Task: estimate the r2SCAN meta-GGA result for Ga1 In5 P6 in P3m1 ((0001)-plane biaxial strain: -1%).
Answer: cell length a 4.071 Å, c 20.43 Å, calculated density 4.698 g/cm³, average nearest-neighbour interatomic distance 2.491 Å, d_min(P–first shell) 2.369 Å and maximum first-shell bond length around phosphorus 2.566 Å

Task: estimate the r2SCAN meta-GGA result for Ac1 Cs1 O2 in P63/mmc.
Answer: E_hull 0.0 meV/atom, cohesive energy E_c 5.21 eV per atom, calculated density 7.13 g/cm³ and formation energy with SOC -2.734 eV per atom

Q: What does r2SCAN meta-GGA give for Ge1 O2 V1 in C2/m?
A: The average spin moment per V atom including induced moments is 1.79 μ_B.

Q: What does DFT (PBEsol) give for F6 Ga1 Pb1 Tl1 in P3?
A: The electron effective mass m* is 0.69 m0.

Q: What does HSE06 hybrid DFT give for CaPtZn2 in P4/mmm?
A: The electronic density of states near the Fermi level (within about 0.2 eV) is 0.356 states/eV per atom, the G_Hill is 26.55 GPa, the Young's modulus E in the Hill approximation is 70.79 GPa, the elastic stiffness coefficient c11 is 102.1 GPa, the elastic stiffness coefficient c12 is 68.80 GPa and the elastic stiffness coefficient c13 is 49.16 GPa.

Task: estimate the r2SCANh result for Ag8 Al1 Rh7 S16 in C2/m.
Answer: formation energy -0.59 eV per atom

Q: What does r2SCAN meta-GGA give for Ba1 Ir1 O6 Ra2 in I4/m?
A: The formation energy is -2.20 eV per atom.

Q: What does r2SCAN meta-GGA give for Cu6 In1 Y12 in Im-3?
A: The real permittivity ε′ at 633 nm is -2.7 and the imaginary part of the relative permittivity at 633 nm is 16.

Task: estimate the r2SCAN+rVV10 with HSE06 band edges result for a silver (111) contact on copper aluminum disulfide (110) (remark: this method failed a lab check: a barrier's change between two metals on one substrate).
Answer: n-type Schottky barrier 1.74 eV and p-type Schottky barrier 1.40 eV

Task: estimate the HSE06 hybrid DFT result for Al2 Cd1 I8 in C2/m.
Answer: calculated smallest direct band-gap energy E_g,dir 3.33 eV, calculated energy gap including spin-orbit interaction 3.02 eV and calculated direct band gap with SOC 3.11 eV

Q: What does DFT (PBEsol) give for Zn4P6N12S in I-43m?
A: The volume per atom is 11.9 Å^3/atom.

Q: What does r2SCAN+rVV10 give for H1 N1 Sc2 in P3m1?
A: The formation energy is -1.37 eV per atom.

Q: What does r2SCAN+rVV10 give for Cl6 Mg1 Zr1 in P-31c (T/K = 300)?
A: The median v_g of heat-carrying phonons along the direction of lowest κ is 1.4 km s⁻¹ and the median τ_ph (heat carriers, lowest-κ direction) is 9.5 ps.

Q: What does r2SCAN shifted to the HSE06 gap give for Cr1 O1 S6 Y4 in Pmn21?
A: The calculated energy difference ΔE (absorption onset minus band gap) is 0.21 eV, the photon energy hν at the 10 per micron onset of direct absorption is 3.65 eV, the absorption coefficient at 589 nm from direct transitions is 0.00 per μm and the ideal PCE at 0.5 μm absorber thickness (direct transitions only) is 8.0 %.

Q: What does HSE06 + SOC give for mobile holes (h⁺) in ordered AuBSe0.5S1.5 in C2?
A: The peak thermoelectric power factor per relaxation time at 300 K is 9.9 ×10¹⁰ W/(m K² s), the peak thermoelectric power factor per relaxation time at 600 K is 27 ×10¹⁰ W/(m K² s) and the peak thermoelectric power factor per relaxation time at 900 K is 41 ×10¹⁰ W/(m K² s).

Task: estimate the r2SCAN+rVV10 with HSE06 band edges result for MoTeSe/Mo0.25W0.75Te2 bilayer.
Answer: conduction-band edge of the top layer above that of the bottom layer -0.490 eV

Q: What does r2SCAN meta-GGA give for K3 O4 P1 in Pnma?
A: The m_h* along b is 6.5 m0, the hole effective mass along [100] is 22 m0 and the hole effective mass along the c axis is 28 m0.

Q: What does r2SCAN+SOC give for CaMnAu2 in Fm-3m?
A: The electronic density of states near the Fermi level (within about 0.2 eV) is 0.442 states/eV per atom, the largest atomic spin magnetic moment is 4.304 μ_B and the largest single-atom μ_orb (magnitude) is 0.023 μ_B.

Q: What does r2SCAN with HSE06 band edges give for a Sm-for-Sr substitution in monazite-type SrSeO4 (remark: 4f levels left out)?
A: The (1+/1-) transition level above the valence band is 4.39 eV and the (1+/1-) transition level below the conduction band is 1.58 eV.

Task: estimate the r2SCAN meta-GGA result for Ca2AgGa2 in P4/mbm.
Answer: formation energy -0.40 eV per atom

Q: What does r2SCAN meta-GGA give for a Mg4 Nb2 O9(10-10) slab in P-3c1 (top layer Mg2O2, then O)?
A: The γ_surf is 1.34 J m⁻².

Q: What does r2SCAN meta-GGA give for Ca1 O5 Sn2 in P-1?
A: The wavenumber of the most intense infrared band is 500 1/cm, the I_IR of the strongest band is 754 km/mol, the combined IR intensity of all vibrational modes is 5648 km/mol and the maximum polar-mode LO frequency ω_LO is 743 1/cm.

Q: What does r2SCAN meta-GGA give for a neutral O vacancy in O4 Sc2 Sr1 in Pnma (4c position, (x, y, z) = (0.38, 0.25, 0.52), oxygen-rich environment)?
A: The formation energy before relaxation is 7.16 eV and the Δμ_tot is 0.0 μ_B.

Q: What does r2SCAN+rVV10 give for t-HfO2 (001)/lithium chloride (100)?
A: The work of separation (WoS) is 1.13 J m⁻², the shortest interatomic distance across the interface is 1.89 Å and the interface dipole Δ is 0.87 eV.